First-principles data

Ba1 Bi3 Fe3 O12 Ti1 (R3, No. 146); r²SCAN+U; bulk over shear modulus: 2.16; longitudinal sound speed: 4.75 km/s; transverse sound speed: 2.54 km/s; mean sound speed: 2.84 km/s; Debye temperature: 362 K; minimum lattice thermal conductivity: 1.0 W/(m K)
Zr2AuC (Cmcm); r²SCAN (remark: metallic, and in good metals electrons carry most of the heat); bulk over shear modulus: 2.83; longitudinal sound speed: 4.99 km/s; transverse sound speed: 2.45 km/s; mean sound speed: 2.75 km/s; Debye temperature: 320 K; minimum lattice thermal conductivity: 0.84 W/(m K)
barium tin ruthenium oxide (Ba3SnRuO7) (I4mm, No. 107); r²SCAN (remark: metallic, and in good metals electrons carry most of the heat); bulk over shear modulus: 1.95; longitudinal sound speed: 5.59 km/s; transverse sound speed: 3.09 km/s; mean sound speed: 3.44 km/s; Debye temperature: 416 K; minimum lattice thermal conductivity: 1.1 W/(m K)
C9H8Br2O3 (P2_1, No. 4); r²SCAN+rVV10; bulk over shear modulus: 2.20; longitudinal sound speed: 3.35 km/s; transverse sound speed: 1.78 km/s; mean sound speed: 1.99 km/s; Debye temperature: 268 K; minimum lattice thermal conductivity: 0.79 W/(m K)
intermetallic TaIrZn (Cmcm, No. 63); r²SCAN (remark: metallic, and in good metals electrons carry most of the heat); bulk over shear modulus: 2.80; longitudinal sound speed: 4.64 km/s; transverse sound speed: 2.28 km/s; mean sound speed: 2.57 km/s; Debye temperature: 305 K; minimum lattice thermal conductivity: 0.82 W/(m K)
C10H18O4Sn2 (P-1, No. 2); r²SCAN+rVV10; bulk over shear modulus: 1.93; longitudinal sound speed: 3.22 km/s; transverse sound speed: 1.78 km/s; mean sound speed: 1.98 km/s; Debye temperature: 274 K; minimum lattice thermal conductivity: 0.81 W/(m K)
CaYMo2O8 (I-4); r²SCAN+U; bulk over shear modulus: 3.08; longitudinal sound speed: 5.67 km/s; transverse sound speed: 2.70 km/s; mean sound speed: 3.04 km/s; Debye temperature: 389 K; minimum lattice thermal conductivity: 1.1 W/(m K)
intermetallic VNi4Zn (C2/m, No. 12); r²SCAN (remark: metallic, and in good metals electrons carry most of the heat); bulk over shear modulus: 2.65; longitudinal sound speed: 5.98 km/s; transverse sound speed: 3.00 km/s; mean sound speed: 3.36 km/s; Debye temperature: 448 K; minimum lattice thermal conductivity: 1.3 W/(m K)
intermetallic Cu5Ag (Pmmm, No. 47); r²SCAN (remark: metallic, and in good metals electrons carry most of the heat); bulk over shear modulus: 3.16; longitudinal sound speed: 4.70 km/s; transverse sound speed: 2.22 km/s; mean sound speed: 2.49 km/s; Debye temperature: 320 K; minimum lattice thermal conductivity: 0.94 W/(m K)
intermetallic NiInGa2 (Cmcm, No. 63); r²SCAN (remark: metallic, and in good metals electrons carry most of the heat); bulk over shear modulus: 2.19; longitudinal sound speed: 4.45 km/s; transverse sound speed: 2.37 km/s; mean sound speed: 2.65 km/s; Debye temperature: 311 K; minimum lattice thermal conductivity: 0.80 W/(m K)
intermetallic Ta4Nb5In (P4/mmm, No. 123); r²SCAN (remark: metallic, and in good metals electrons carry most of the heat); bulk over shear modulus: 3.56; longitudinal sound speed: 4.51 km/s; transverse sound speed: 2.04 km/s; mean sound speed: 2.30 km/s; Debye temperature: 259 K; minimum lattice thermal conductivity: 0.69 W/(m K)
magnesium vanadium oxide (MgV3O8) (P2_1/c, No. 14); r²SCAN+U; bulk over shear modulus: 2.26; longitudinal sound speed: 6.96 km/s; transverse sound speed: 3.67 km/s; mean sound speed: 4.10 km/s; Debye temperature: 528 K; minimum lattice thermal conductivity: 1.5 W/(m K)
intermetallic Ba2Mg3 (Fdd2, No. 43); r²SCAN (remark: metallic, and in good metals electrons carry most of the heat); bulk over shear modulus: 2.75; longitudinal sound speed: 3.04 km/s; transverse sound speed: 1.50 km/s; mean sound speed: 1.69 km/s; Debye temperature: 148 K; minimum lattice thermal conductivity: 0.29 W/(m K)
LaNi2Cu3 (P6/mmm); r²SCAN (remark: metallic, and in good metals electrons carry most of the heat); bulk over shear modulus: 2.36; longitudinal sound speed: 4.84 km/s; transverse sound speed: 2.52 km/s; mean sound speed: 2.82 km/s; Debye temperature: 343 K; minimum lattice thermal conductivity: 0.92 W/(m K); vs experiment: Debye temperature 322.9 K (Haucke compound, polycrystal, calorimetric, low-temperature calorimetry)
Nb8PdGe2Sb4 (I-42m); r²SCAN (remark: metallic, and in good metals electrons carry most of the heat); bulk over shear modulus: 2.09; longitudinal sound speed: 5.45 km/s; transverse sound speed: 2.94 km/s; mean sound speed: 3.29 km/s; Debye temperature: 369 K; minimum lattice thermal conductivity: 0.90 W/(m K)
Sc8IrPd2 (C2/m); r²SCAN (remark: metallic, and in good metals electrons carry most of the heat); bulk over shear modulus: 2.79; longitudinal sound speed: 4.82 km/s; transverse sound speed: 2.38 km/s; mean sound speed: 2.67 km/s; Debye temperature: 289 K; minimum lattice thermal conductivity: 0.71 W/(m K)
bismuth vanadium telluride (Bi4VTe7) (P-3m1, No. 164); r²SCAN+rVV10; bulk over shear modulus: 1.61; longitudinal sound speed: 2.79 km/s; transverse sound speed: 1.62 km/s; mean sound speed: 1.80 km/s; Debye temperature: 167 K; minimum lattice thermal conductivity: 0.33 W/(m K)
C6H6BFO2 (P2_1/c, No. 14); r²SCAN+rVV10; bulk over shear modulus: 1.87; longitudinal sound speed: 4.07 km/s; transverse sound speed: 2.27 km/s; mean sound speed: 2.53 km/s; Debye temperature: 360 K; minimum lattice thermal conductivity: 1.1 W/(m K)
BaCu4Sn2 (I4/mcm); r²SCAN (remark: metallic, and in good metals electrons carry most of the heat); bulk over shear modulus: 2.16; longitudinal sound speed: 4.04 km/s; transverse sound speed: 2.16 km/s; mean sound speed: 2.42 km/s; Debye temperature: 268 K; minimum lattice thermal conductivity: 0.65 W/(m K)
H7 N2 O5 P1 V1 (P2_1, No. 4); r²SCAN+U+rVV10; bulk over shear modulus: 2.15; longitudinal sound speed: 5.61 km/s; transverse sound speed: 3.00 km/s; mean sound speed: 3.35 km/s; Debye temperature: 489 K; minimum lattice thermal conductivity: 1.5 W/(m K)
Nb2VW8 (C2/m); r²SCAN (remark: metallic, and in good metals electrons carry most of the heat); bulk over shear modulus: 2.26; longitudinal sound speed: 5.24 km/s; transverse sound speed: 2.76 km/s; mean sound speed: 3.09 km/s; Debye temperature: 365 K; minimum lattice thermal conductivity: 0.95 W/(m K)
Ge2 Sb2 Ta1 Zr1 (P4mm, No. 99); r²SCAN (remark: metallic, and in good metals electrons carry most of the heat); bulk over shear modulus: 1.46; longitudinal sound speed: 5.02 km/s; transverse sound speed: 3.00 km/s; mean sound speed: 3.32 km/s; Debye temperature: 364 K; minimum lattice thermal conductivity: 0.83 W/(m K)
C4 N1 Ti5 (R-3m, No. 166); r²SCAN (remark: metallic, and in good metals electrons carry most of the heat); bulk over shear modulus: 1.31; longitudinal sound speed: 10.4 km/s; transverse sound speed: 6.41 km/s; mean sound speed: 7.08 km/s; Debye temperature: 978 K; minimum lattice thermal conductivity: 2.8 W/(m K)
Ca3As2 (R-3c); r²SCAN+rVV10; bulk over shear modulus: 2.28; longitudinal sound speed: 4.72 km/s; transverse sound speed: 2.48 km/s; mean sound speed: 2.77 km/s; Debye temperature: 264 K; minimum lattice thermal conductivity: 0.55 W/(m K)